Computed values

Task: estimate the r2SCAN meta-GGA result for CrN [I4_1md].
Answer: CIELAB lightness L* 75, a* value -1, colour coordinate b* 3 and colour coordinate C* (CIELAB) 3

Q: What does r2SCAN meta-GGA give for a (201)-oriented Sc2MgGe2 surface [P4/mbm]?
A: The specific surface energy is 1.30 J/m^2.

Task: estimate the r2SCAN+rVV10 shifted to the HSE06 gap result for LuBr2Cl [C2].
Answer: optical absorption edge at 1 μm⁻¹ (direct transitions only) 5.56 eV, calculated energy difference ΔE (absorption onset minus band gap) 0.32 eV, optical absorption edge at 10 μm⁻¹ (direct transitions only) 5.88 eV, direct contribution to the absorption coefficient at 589 nm 0.00 per μm and theoretical maximum power conversion efficiency of a 0.5 μm thick solar cell from direct absorption 0.0 %

Task: estimate the vdW-DF-cx result for CaZnOS [P6_3mc].
Answer: E_f -1.97 eV/atom